{"compound": "Ag4Al2Ga", "space_group": "Pm", "method": "HSE06", "unit-cell volume [Å³]": 239.3, "number of atoms in the cell": 14}